First-principles data

Calculations on FeNi2Al4 (R-3m, no. 166) with r²SCAN yield a permittivity at 633 nm (ε1) of -3.8 and a permittivity at 633 nm (ε2) of 20.